Computed values

[PET-OMAD-S (machine-learned potential)] CaAuSb in Amm2: unit-cell volume (Z = 2) = 149.5 Å³, volume per atom = 24.91 Å³
[r²SCAN+rVV10] NiTiSi₄ in #22: unit-cell volume = 311.6 Å³, number of atoms in the cell = 24
[DFT (PBEsol)] Ti3Bi2 in R-3m: unit-cell volume (hexagonal axes) = 618.8 Å³, number of formula units Z = 6
[PBE+D3] ZnHgTe₂ in #115: unit-cell volume = 126.9 Å³, number of formula units Z = 1
[DFT (r2SCAN)] Al₂RhNi in #123: unit-cell volume = 50.07 Å³, number of atoms in the cell = 4
[DFT (PBEsol)] NaPd3 in I4/mmm: unit-cell volume = 122.7 Å³, number of formula units Z = 2
[SCAN] ScLaF₆ in #10: unit-cell volume = 117.7 Å³, number of atoms in the cell = 8
[hybrid DFT (HSE06)] AuPd in Pmmn: unit-cell volume = 64.97 Å³, number of formula units Z = 2, volume per atom = 16.24 Å³
[DFT (r2SCAN)] rhombohedral YOF in R-3m: unit-cell volume (hexagonal axes) = 236.0 Å³, number of formula units Z = 6
[PBE+U] GdLaP10 in P21/m: unit-cell volume = 518.9 Å³, number of atoms in the cell = 24
[DFT (r2SCAN)] PbTiO2Se in P4/mmm: unit-cell volume (Z = 1) = 82.50 Å³
[DFT (PBEsol)] Ni₈GeSi₇ in #6: unit-cell volume = 191.7 Å³, number of atoms in the cell = 16, volume per atom = 11.98 Å³
[r²SCAN+rVV10] In₂Ca₂SeS₄ in #164: unit-cell volume (Z = 1) = 230.2 Å³, volume per atom = 25.58 Å³
[DFT (r2SCAN)] Cd₄Cu₇As in #58: unit-cell volume (Z = 2) = 355.4 Å³
[DFT (r2SCAN)] BiZr₂Y₂Sb in #63: unit-cell volume (24 atoms) = 623.5 Å³
[DFT (PBEsol)] Ag₂Pt₃ in #164: unit-cell volume = 77.58 Å³, number of formula units Z = 1, volume per atom = 15.52 Å³
[DFT (PBEsol)] NiTiSrAs₂ in #119: unit-cell volume = 195.4 Å³, number of formula units Z = 2
[DFT (r2SCAN)] ScTi2O3 in P-62m: unit-cell volume = 64.62 Å³, number of formula units Z = 1
[N12] AuPd3In2 in Amm2: unit-cell volume (12 atoms) = 202.5 Å³
[DFT (r2SCAN)] GeSi6C7 in Imm2: unit-cell volume (Z = 2) = 295.2 Å³, volume per atom = 10.54 Å³
[r²SCAN+rVV10] CdSe in #186: unit-cell volume (Z = 4) = 227.2 Å³
[DFT (r2SCAN)] SrCs₂F₄ in #139: unit-cell volume (14 atoms) = 334.9 Å³
[r²SCAN0] Ba₅Si₈O₂₁ in #15: unit-cell volume = 2112 Å³, number of formula units Z = 4
[DFT (r2SCAN)] Y2Rh5CuSi2 in P4/mbm: unit-cell volume (20 atoms) = 316.0 Å³
[DFT (PBEsol)] W: unit-cell volume = 31.39 Å³, number of atoms in the cell = 2
[DFT (r2SCAN)] La₄Si₃ in #220: unit-cell volume (28 atoms) = 815.4 Å³
[optPBE-vdW] Ta5MoSi4 in P4/m: unit-cell volume (Z = 1) = 158.0 Å³
[DFT (PBE)] sulvanite-type Cu3NbS4 in P-43m: unit-cell volume = 171.1 Å³, number of atoms in the cell = 8
[r²SCAN-L] YLuAl2 in P4/mmm: unit-cell volume = 88.56 Å³, number of atoms in the cell = 4, volume per atom = 22.14 Å³
[MACE-MPA-0 (machine-learned potential)] GaAu₆Nb in #123: unit-cell volume (Z = 1) = 142.7 Å³, volume per atom = 17.84 Å³
[PET-OMAD-S (machine-learned potential)] AuKF₄ in #140: unit-cell volume = 413.8 Å³, number of atoms in the cell = 24
[hybrid DFT (HSE06)] In₄PAs₃ in #25: unit-cell volume (8 atoms) = 221.7 Å³